Calculated properties

When Ca2VO4 in Fd-3m is calculated with HSE06, the birefringence at 193 nm on HSE06's bands is 0.345 and the refractive index at 193 nm on HSE06's bands is 2.26.

We ran HSE06 on rhombohedral La2CuFeO6 in R-3 and found that its birefringence at 193 nm on HSE06's bands is 0.002 and its refractive index at 193 nm on HSE06's bands is 2.00.